* La1 Mg1 O6 Sr1 Ta1 (space group Pc), at 300 K: r2SCAN meta-GGA median free path (heat carriers) 66 nm, median speed (heat carriers) 3.1 km/s, median lifetime (heat carriers) 14 ps
* Ag2 Ga1 In1 Se2 Te2 (space group C2), at 300 K: r2SCAN+rVV10 median free path (heat carriers) 5.6 nm, median speed (heat carriers) 1.4 km/s, median lifetime (heat carriers) 4.6 ps
* Mg1 O13 Te6 (space group R-3), at 300 K: r2SCAN meta-GGA median free path (heat carriers) 40 nm, median speed (heat carriers) 2.3 km/s, median lifetime (heat carriers) 14 ps
* Ga7AlSb8 (space group F-43m), at 300 K: r2SCAN+rVV10 median free path (heat carriers) 660 nm, median speed (heat carriers) 2.3 km/s, median lifetime (heat carriers) 390 ps
* strontium manganese titanium oxide Sr<sub>2</sub>MnTiO<sub>6</sub> (space group Fm-3m), at 600 K: r2SCAN+U median free path (heat carriers) 2.4 nm, median speed (heat carriers) 4.1 km/s, median lifetime (heat carriers) 0.65 ps
* BeZnSn2As4 (space group I-42m), at 600 K: r2SCAN meta-GGA median free path (heat carriers) 87 nm, median speed (heat carriers) 2.3 km/s, median lifetime (heat carriers) 32 ps
* intermetallic TaPt<sub>3</sub> (space group Pmmn), at 300 K: r2SCAN meta-GGA median free path (heat carriers) 12 nm, median speed (heat carriers) 1.6 km/s, median lifetime (heat carriers) 9.8 ps
* calcium vanadium oxide Ca<sub>2</sub>VO<sub>3</sub> (space group P-3m1), at 300 K: r2SCAN+U median free path (heat carriers) 34 nm, median speed (heat carriers) 4.1 km/s, median lifetime (heat carriers) 7.6 ps
* magnesium tungsten nitride Mg<sub>3</sub>WN<sub>4</sub> (space group Pmn2<sub>1</sub>), at 300 K: r2SCAN meta-GGA median free path (heat carriers) 210 nm, median speed (heat carriers) 3.4 km/s, median lifetime (heat carriers) 56 ps
* Ca4 P2 Te1 (space group Fd-3m), at 600 K: r2SCAN+rVV10 median free path (heat carriers) 9.1 nm, median speed (heat carriers) 2.3 km/s, median lifetime (heat carriers) 5.1 ps
* As2 La1 P1 (space group Pm), at 600 K: r2SCAN meta-GGA median free path (heat carriers) 15 nm, median speed (heat carriers) 2.2 km/s, median lifetime (heat carriers) 6.2 ps
* magnesium zinc vanadium oxide MgZnV<sub>4</sub>O<sub>10</sub> (space group Amm2), at 600 K: r2SCAN+U median free path (heat carriers) 5.3 nm, median speed (heat carriers) 3.2 km/s, median lifetime (heat carriers) 1.7 ps
* BaDyFe4O7 (space group P1), at 300 K: r2SCAN+U median free path (heat carriers) 8.4 nm, median speed (heat carriers) 2.2 km/s, median lifetime (heat carriers) 3.5 ps
* rubidium scandium telluride RbSc<sub>5</sub>Te<sub>8</sub> (space group C2/m), at 300 K: r2SCAN+rVV10 median free path (heat carriers) 8.6 nm, median speed (heat carriers) 1.5 km/s, median lifetime (heat carriers) 6.5 ps
* PdGeO4 (space group C2/m), at 600 K: r2SCAN+rVV10 median free path (heat carriers) 38 nm, median speed (heat carriers) 4.6 km/s, median lifetime (heat carriers) 7.9 ps
* Sr2MnHfO6 (space group I4/m), at 600 K: r2SCAN+U median free path (heat carriers) 1.2 nm, median speed (heat carriers) 2.6 km/s, median lifetime (heat carriers) 0.49 ps
* SmZnPO (space group R-3m), at 600 K: r2SCAN meta-GGA median free path (heat carriers) 34 nm, median speed (heat carriers) 2.7 km/s, median lifetime (heat carriers) 12 ps
* sodium tungsten oxide Na<sub>6</sub>WO<sub>6</sub> (space group R-3), at 600 K: r2SCAN meta-GGA median free path (heat carriers) 7.5 nm, median speed (heat carriers) 3.0 km/s, median lifetime (heat carriers) 2.4 ps
* Ge1 Ru1 S1 (space group Pmn2<sub>1</sub>), at 600 K: r2SCAN meta-GGA median free path (heat carriers) 43 nm, median speed (heat carriers) 3.4 km/s, median lifetime (heat carriers) 12 ps
* schafarzikite-type NiSb<sub>2</sub>O<sub>4</sub>, at 300 K: r2SCAN+U median free path (heat carriers) 16 nm, median speed (heat carriers) 1.9 km/s, median lifetime (heat carriers) 8.4 ps
* O5 S2 Tb2 Ti2 (space group I4/mmm), at 600 K: r2SCAN meta-GGA median free path (heat carriers) 14 nm, median speed (heat carriers) 3.1 km/s, median lifetime (heat carriers) 4.2 ps
* zinc telluride (space group P6<sub>4</sub>22), at 300 K: r2SCAN+rVV10 median free path (heat carriers) 46 nm, median speed (heat carriers) 2.0 km/s, median lifetime (heat carriers) 23 ps
* MnAsO4·H2O (space group C2/c), at 300 K: r2SCAN+U median free path (heat carriers) 27 nm, median speed (heat carriers) 2.8 km/s, median lifetime (heat carriers) 8.8 ps
* Ga1 N1 O1 Zn1 (space group Pmc2<sub>1</sub>), at 300 K: r2SCAN meta-GGA median free path (heat carriers) 220 nm, median speed (heat carriers) 3.1 km/s, median lifetime (heat carriers) 64 ps
* Ca8 Cl1 P5 (space group I-4), at 600 K: r2SCAN meta-GGA median free path (heat carriers) 4.7 nm, median speed (heat carriers) 2.9 km/s, median lifetime (heat carriers) 1.5 ps
* Cr3 Cu1 O16 P4 (space group Pm), at 600 K: r2SCAN+U median free path (heat carriers) 30 nm, median speed (heat carriers) 3.8 km/s, median lifetime (heat carriers) 7.9 ps
* calcium sulfide Ca<sub>6</sub>S<sub>5</sub> (space group C2/m), at 600 K: r2SCAN+rVV10 median free path (heat carriers) 22 nm, median speed (heat carriers) 3.2 km/s, median lifetime (heat carriers) 6.5 ps
* Ba6 Se4 Te1 (space group Cmcm), at 300 K: r2SCAN+rVV10 median free path (heat carriers) 19 nm, median speed (heat carriers) 1.4 km/s, median lifetime (heat carriers) 13 ps
* distrontium germanide (space group Fm-3m), at 600 K: r2SCAN meta-GGA median free path (heat carriers) 11 nm, median speed (heat carriers) 2.4 km/s, median lifetime (heat carriers) 4.4 ps
* gadolinium oxyorthosilicate (space group C2/c), at 300 K: r2SCAN meta-GGA median free path (heat carriers) 31 nm, median speed (heat carriers) 2.5 km/s, median lifetime (heat carriers) 11 ps
* CaTi4(AsO4)6 (space group R-3), at 300 K: r2SCAN meta-GGA median free path (heat carriers) 4.2 nm, median speed (heat carriers) 2.4 km/s, median lifetime (heat carriers) 2.4 ps
* calcium iron fluoride CaFeF<sub>4</sub> (space group C2/c), at 300 K: r2SCAN+U median free path (heat carriers) 9.3 nm, median speed (heat carriers) 2.7 km/s, median lifetime (heat carriers) 3.1 ps